DFT results

r2SCAN+SOC run on monoclinic Al10Si2O19 (Pm, No. 6), electrons finished: highest power factor over relaxation time (300 K) = 3.2 ×10¹⁰ W/(m K² s), highest power factor over relaxation time (600 K) = 6.9 ×10¹⁰ W/(m K² s), highest power factor over relaxation time (900 K) = 10 ×10¹⁰ W/(m K² s)
HSE06+SOC run on monoclinic CuBi3S5 (C2/m, No. 12), holes finished: highest power factor over relaxation time (300 K) = 8.1 ×10¹⁰ W/(m K² s), highest power factor over relaxation time (600 K) = 19 ×10¹⁰ W/(m K² s), highest power factor over relaxation time (900 K) = 29 ×10¹⁰ W/(m K² s)
HSE06+SOC run on tetragonal Sr2BaAsN (P4/mmm, No. 123), electrons finished: highest power factor over relaxation time (300 K) = 3.9 ×10¹⁰ W/(m K² s), highest power factor over relaxation time (600 K) = 12 ×10¹⁰ W/(m K² s), highest power factor over relaxation time (900 K) = 22 ×10¹⁰ W/(m K² s)
r2SCAN+SOC run on orthorhombic ScSbO4 (Cmmm, No. 65), holes finished: highest power factor over relaxation time (300 K) = 5.3 ×10¹⁰ W/(m K² s), highest power factor over relaxation time (600 K) = 14 ×10¹⁰ W/(m K² s), highest power factor over relaxation time (900 K) = 26 ×10¹⁰ W/(m K² s)
r2SCAN+SOC run on Y3In3ZrSe8 (R-3m), holes (remark: The undoped crystal's own electrons and holes change the coefficient by 10 μV/K or more up to 10¹⁸ per cm³ at 300 K, up to 10¹⁹ at 600 K and up to 10¹⁹ at 900 K, and the second set's often at heavier doping and lower temperature too. Those values hang on the gap, and on giving electrons and holes the same relaxation time. r2SCAN usually makes a gap too narrow. HSE06 gives these bands a gap of 0.48 eV) finished: highest power factor over relaxation time (300 K) = 2.4 ×10¹⁰ W/(m K² s), highest power factor over relaxation time (600 K) = 6.3 ×10¹⁰ W/(m K² s), highest power factor over relaxation time (900 K) = 11 ×10¹⁰ W/(m K² s)
r2SCAN+SOC run on CaMgGe (P-62m), holes (remark: The undoped crystal's own electrons and holes change the coefficient by 10 μV/K or more up to 10¹⁸ per cm³ at 300 K, up to 10¹⁹ at 600 K and up to 10²⁰ at 900 K, and the second set's often at heavier doping and lower temperature too. Those values, of which some even have their sign reversed, hang on the gap, and on giving electrons and holes the same relaxation time. r2SCAN usually makes a gap too narrow. HSE06 gives these bands a gap of 0.24 eV) finished: highest power factor over relaxation time (300 K) = 4.3 ×10¹⁰ W/(m K² s), highest power factor over relaxation time (600 K) = 17 ×10¹⁰ W/(m K² s), highest power factor over relaxation time (900 K) = 36 ×10¹⁰ W/(m K² s)
r2SCAN+SOC run on AgSn2As3 (Cc), holes (remark: The undoped crystal's own electrons and holes change the coefficient by 10 μV/K or more up to 10¹⁹ per cm³ at 300 K, up to 10²⁰ at 600 K and up to 10²⁰ at 900 K, and the second set's often at heavier doping and lower temperature too. Those values, of which some even have their sign reversed, hang on the overlap, and on giving electrons and holes the same relaxation time. r2SCAN can close a real gap. HSE06 gives these bands a gap of 0.04 eV) finished: highest power factor over relaxation time (300 K) = 5.3 ×10¹⁰ W/(m K² s), highest power factor over relaxation time (600 K) = 15 ×10¹⁰ W/(m K² s), highest power factor over relaxation time (900 K) = 24 ×10¹⁰ W/(m K² s)
r2SCAN+SOC run on rhombohedral Ga4CdSb4S (R3m, No. 160), holes (remark: The undoped crystal's own electrons and holes change the coefficient by 10 μV/K or more up to 10¹⁸ per cm³ at 600 K and up to 10¹⁹ at 900 K, and the second set's often at heavier doping and lower temperature too. Those values, of which some even have their sign reversed, hang on the gap, and on giving electrons and holes the same relaxation time. r2SCAN usually makes a gap too narrow. HSE06 gives these bands a gap of 0.55 eV) finished: highest power factor over relaxation time (with a coefficient of at least 100 microvolt per K, 300 K) = 2.3 ×10¹⁰ W/(m K² s), highest power factor over relaxation time (with a coefficient of at least 100 microvolt per K, 600 K) = 4.1 ×10¹⁰ W/(m K² s), highest power factor over relaxation time (with a coefficient of at least 100 microvolt per K, 900 K) = 15 ×10¹⁰ W/(m K² s)
HSE06+SOC run on monoclinic Bi2O3 (P2_1/c, No. 14), electrons finished: highest power factor over relaxation time (300 K) = 8.4 ×10¹⁰ W/(m K² s), highest power factor over relaxation time (600 K) = 14 ×10¹⁰ W/(m K² s), highest power factor over relaxation time (900 K) = 17 ×10¹⁰ W/(m K² s)
r2SCAN+SOC run on trigonal Cu2Mg2Ba3P4 (P-3m1, No. 164), holes (remark: The undoped crystal's own electrons and holes change the coefficient by 10 μV/K or more up to 10¹⁸ per cm³ at 300 K, up to 10¹⁹ at 600 K and up to 10²⁰ at 900 K, and the second set's often at heavier doping and lower temperature too. Those values hang on the gap, and on giving electrons and holes the same relaxation time. r2SCAN usually makes a gap too narrow. HSE06 gives these bands a gap of 0.72 eV) finished: highest power factor over relaxation time (300 K) = 6.0 ×10¹⁰ W/(m K² s), highest power factor over relaxation time (600 K) = 13 ×10¹⁰ W/(m K² s), highest power factor over relaxation time (900 K) = 23 ×10¹⁰ W/(m K² s)
HSE06+SOC run on monoclinic AsS2 (C2, No. 5), holes finished: highest power factor over relaxation time (300 K) = 12 ×10¹⁰ W/(m K² s), highest power factor over relaxation time (600 K) = 35 ×10¹⁰ W/(m K² s), highest power factor over relaxation time (900 K) = 54 ×10¹⁰ W/(m K² s)
r2SCAN+SOC run on CaSn4Te5 (Immm), holes (remark: The undoped crystal's own electrons and holes change the coefficient by 10 μV/K or more up to 10¹⁸ per cm³ at 600 K and up to 10¹⁹ at 900 K, and the second set's often at heavier doping and lower temperature too. Those values hang on the gap, and on giving electrons and holes the same relaxation time. r2SCAN usually makes a gap too narrow. HSE06 gives these bands a gap of 0.40 eV) finished: highest power factor over relaxation time (with a coefficient of at least 100 microvolt per K, 300 K) = 2.3 ×10¹⁰ W/(m K² s)
HSE06+SOC run on monoclinic SnI2 (C2/m, No. 12), electrons finished: highest power factor over relaxation time (300 K) = 8.8 ×10¹⁰ W/(m K² s), highest power factor over relaxation time (600 K) = 17 ×10¹⁰ W/(m K² s), highest power factor over relaxation time (900 K) = 23 ×10¹⁰ W/(m K² s)
r2SCAN+SOC run on cubic SnZr3O8 (P-43m, No. 215), holes finished: highest power factor over relaxation time (300 K) = 42 ×10¹⁰ W/(m K² s), highest power factor over relaxation time (600 K) = 57 ×10¹⁰ W/(m K² s), highest power factor over relaxation time (900 K) = 62 ×10¹⁰ W/(m K² s)
HSE06+SOC run on elpasolite GaKRb2F6, holes (remark: The holes are so heavy that they may hop rather than move in bands, which the calculation assumes) finished: highest power factor over relaxation time (300 K) = 16 ×10¹⁰ W/(m K² s), highest power factor over relaxation time (600 K) = 16 ×10¹⁰ W/(m K² s), highest power factor over relaxation time (900 K) = 15 ×10¹⁰ W/(m K² s)
r2SCAN+SOC run on rhombohedral InBiO3 (R3c, No. 161), holes finished: highest power factor over relaxation time (300 K) = 32 ×10¹⁰ W/(m K² s), highest power factor over relaxation time (600 K) = 41 ×10¹⁰ W/(m K² s), highest power factor over relaxation time (900 K) = 38 ×10¹⁰ W/(m K² s)
HSE06+SOC run on Ca3SbAs (Pmmn), electrons finished: highest power factor over relaxation time (with a coefficient of at least 100 microvolt per K, 300 K) = 13 ×10¹⁰ W/(m K² s)
HSE06+SOC run on rhombohedral AlInZn3Se6 (R3, No. 146), holes finished: highest power factor over relaxation time (with a coefficient of at least 100 microvolt per K, 300 K) = 5.1 ×10¹⁰ W/(m K² s)
HSE06+SOC run on orthorhombic Al2SrO4 (Ama2, No. 40), electrons finished: highest power factor over relaxation time (300 K) = 2.8 ×10¹⁰ W/(m K² s), highest power factor over relaxation time (600 K) = 7.7 ×10¹⁰ W/(m K² s), highest power factor over relaxation time (900 K) = 14 ×10¹⁰ W/(m K² s)
DFT-HSE06 run on monoclinic Bi2CaO4 (C2/c, No. 15), electrons finished: highest power factor over relaxation time (300 K) = 7.7 ×10¹⁰ W/(m K² s), highest power factor over relaxation time (600 K) = 17 ×10¹⁰ W/(m K² s), highest power factor over relaxation time (900 K) = 21 ×10¹⁰ W/(m K² s)
HSE06+SOC run on monoclinic Hf3Ba2O8 (C2/m, No. 12), electrons finished: highest power factor over relaxation time (300 K) = 8.2 ×10¹⁰ W/(m K² s), highest power factor over relaxation time (600 K) = 23 ×10¹⁰ W/(m K² s), highest power factor over relaxation time (900 K) = 38 ×10¹⁰ W/(m K² s)
r2SCAN+SOC run on triclinic MoNb2O8 (P1, No. 1), holes finished: highest power factor over relaxation time (300 K) = 12 ×10¹⁰ W/(m K² s), highest power factor over relaxation time (600 K) = 27 ×10¹⁰ W/(m K² s), highest power factor over relaxation time (900 K) = 40 ×10¹⁰ W/(m K² s)
r2SCAN+SOC run on cubic CsCdCl3 (Pm-3m), holes finished: highest power factor over relaxation time (300 K) = 26 ×10¹⁰ W/(m K² s), highest power factor over relaxation time (600 K) = 45 ×10¹⁰ W/(m K² s), highest power factor over relaxation time (900 K) = 68 ×10¹⁰ W/(m K² s)
r2SCAN+SOC run on trigonal Sc2Te3 (P-31c, No. 163), electrons (remark: The undoped crystal's own electrons and holes change the coefficient by 10 μV/K or more up to 10¹⁹ per cm³ at 300 K, up to 10²⁰ at 600 K and up to 10²⁰ at 900 K, and the second set's often at heavier doping and lower temperature too. Those values, of which some even have their sign reversed, hang on the gap, and on giving electrons and holes the same relaxation time. r2SCAN usually makes a gap too narrow. HSE06 gives these bands a gap of 0.54 eV) finished: highest power factor over relaxation time (300 K) = 19 ×10¹⁰ W/(m K² s), highest power factor over relaxation time (600 K) = 29 ×10¹⁰ W/(m K² s), highest power factor over relaxation time (900 K) = 32 ×10¹⁰ W/(m K² s)